Computed values

formula; space group; functional; remark; result
non-crystalline Hf0.69La0.17Al0.14O1.187N0.439; -; r²SCAN+rVV10; a learned potential made the glass; "ρ 8.221 g/cc; E-modulus 137.622 GPa; mean coordination of the cations 5.824; average bond length d_avg 2.170 Å; formation energy per atom -3.088 eV/atom"
ScPd2Pb; Fm-3m; DFT (r2SCAN); -; "mass density 10.56 g/cc; ΔE vs. competing phases 9 meV/atom; cohesive energy 4.46 eV/atom; electronic DOS g(EF) 0.44 per eV per atom"